Computed values

- Hf2TaGa2 (P4/mbm): r²SCAN d ln μ/d ln V of the magnetic moment μ 12.1, bulk modulus under hydrostatic loading 146 GPa
- ZnIn2Se2S2 (P1), Se vacancy, site 1a at 0.92 0.86 0.27: DD-RSH-CAM ε(2+/0) − Ev 1.02 eV, Ec − ε(2+/0) 1.60 eV
- orthorhombic Ca2BiTaO6 (Cmc21): r²SCAN Pugh ratio (K/G) 2.21, longitudinal wave speed cL 3.99 km s⁻¹, shear sound velocity 2.12 km s⁻¹, average speed of sound 2.37 km s⁻¹, T_Debye 283 K, theoretical minimum κL 0.74 W/m·K
- cubic Ca12Bi4N3S (Im-3m): r²SCAN+rVV10 density of states at the Fermi level 0.15 per eV per atom
- Al(111)/tetragonal HfO2(101) junction, fit 2: r²SCAN+rVV10 smallest cross-interface atomic separation 1.82 angstrom, dipole-induced potential shift at the interface 0.936 eV
- Mg3MoN4 (P-6m2): a fit to the RPA's screening (on r²SCAN's bands) range-separation parameter of the model dielectric function 1.42 Å⁻¹
- orthorhombic Y5AlBi2 (Pbam): r²SCAN+rVV10 ρλ figure of merit along the worst transport axis 83.5 ×10⁻¹⁶ Ω m², spin polarization of the current -15 %
- rhombohedral Zn2Al3CrO8 (R-3m), at 300 K: r²SCAN+U a-axis lattice thermal conductivity 30 W/m·K, phonon thermal conductivity along b 30 W/m·K, lattice thermal conductivity along the c axis 35 W/m·K
- Cs3VO3S (P21/m): r²SCAN+rVV10 S 3p orbital occupancy per atom 5.1, S 3p-band center vs. VBM (occupied states) -0.68 eV
- orthorhombic rubidium strontium phosphate (Pnma): r²SCAN hole effective mass along the b axis 3.1 m_0, hole effective mass along the a axis 4.9 m_0, c-axis hole effective mass 5.5 m_0
- RhH2Cl6 (C2/c): HSE calculated E_gap 1.2 eV
- orthorhombic YRh5Sn2 (Immm): r²SCAN (remark: elastically unstable) density ρ 9.64 g/cm^3
- Si2Se, neutral v_Si (next to 4 Si) in a sheet, 24-atom cell: HSE12s (remark: doubtful) EA 4.7 eV
- hexagonal Zr3RhIr2Ga3 (P-62m): r²SCAN real permittivity ε′ at 633 nm 17, imaginary part of the dielectric function at 633 nm 19
- orthorhombic Nb4AlC2 (Cmcm): r²SCAN modulus of rigidity 114 GPa, Young's modulus E 291 GPa, Poisson coefficient 0.27, density ρ 7.14 g/cm^3, bulk modulus under hydrostatic loading 214 GPa, universal anisotropy index (5G_V/GR + KV/KR − 6) 0.52
- Cs2Mn(SeO4)2·6H2O (P21/c): r²SCAN+U band gap pressure coefficient -97.5 meV/GPa, calculated bandgap volume deformation potential αV 2.24 eV, calculated slope of the minimum direct gap vs. ln(V/V0) 2.09 eV, d ln μ/d ln V of the magnetic moment μ 0.00, bulk modulus under hydrostatic loading 23.0 GPa